Calculated properties

Hf4CoP (space group #97); PBEsol+DMFT; electronic heat capacity coefficient γ: 14.484 mJ/(mol K²)
Ag2HgSnTe4 (space group #82); r²SCAN+rVV10, harmonic, at constant volume; harmonic heat capacity at 298 K by r2SCAN: 195.2 J/(mol K)
MnFe3Te4 (space group Cm); DFT (r2SCAN); vibrational entropy (50 K): 55.2 J/(mol K); vibrational entropy (100 K): 132.8 J/(mol K); vibrational entropy (200 K): 248.0 J/(mol K); vibrational entropy (298 K): 322.4 J/(mol K); vibrational entropy (600 K): 459.2 J/(mol K); vibrational entropy (1000 K): 560.0 J/(mol K)
Bi2Cu2PuO4S2 (space group #139); DFT (r2SCAN); energy above hull: 12 meV/atom; cohesive energy: 4.51 eV/atom; states at Fermi level: 0.40 per eV per atom; unenhanced Sommerfeld coefficient: 10.3 mJ/(mol K²); density: 8.97 g/cm³; formation energy with spin-orbit coupling: -1.448 eV/atom
BaCdSiS4 (space group #40); r²SCAN+rVV10, harmonic, at constant volume; harmonic heat capacity at 298 K by r2SCAN: 154.7 J/(mol K)
Np2Au3Al4Si2 (space group #65); DFT (r2SCAN); energy above hull: 0.0 meV/atom; cohesive energy: 4.52 eV/atom; states at Fermi level: 0.36 per eV per atom; unenhanced Sommerfeld coefficient: 9.2 mJ/(mol K²); density: 9.53 g/cm³; formation energy with spin-orbit coupling: -0.639 eV/atom
ordered LaCoSn0.5Si0.5 (space group #99); DFT (r2SCAN); energy above hull: 133 meV/atom; cohesive energy: 4.72 eV/atom; states at Fermi level: 0.55 per eV per atom; unenhanced Sommerfeld coefficient: 3.90 mJ/(mol K²); density: 6.68 g/cm³; formation energy with spin-orbit coupling: -0.519 eV/atom
CaRu2CP (space group #63); DFT (r2SCAN); energy above hull: 28 meV/atom; cohesive energy: 5.71 eV/atom; states at Fermi level: 0.41 per eV per atom; unenhanced Sommerfeld coefficient: 4.80 mJ/(mol K²); density: 6.46 g/cm³